Crystal, Symmetry, Case, Functional, Computed band gap [eV]
In2Hf2O7 (indium hafnium oxide), C2/m, -, HSE, 4.27
Rb3Ti2Br9 (rubidium titanium bromide), Cmc21, -, HSE, 2.24
La2STeH2, P-3m1, +3% axial strain in the [1-100] direction, DD-RSH-CAM, 2.56
CeZr4S8, R-3m, -, HSE, 0.00
La-Sc compound La4Sc, R-3m, under 0.5 GPa pressure, HSE03, 0.00
InSn3I8 (indium tin iodide), R-3m, -, HSE, 0.34
gamma-Ge3N4, -, "biaxial ε∥ = -2.4%, (110) plane", HSE, 3.21
Hf3Fe8Sn, R3m, -, HSE, 0.00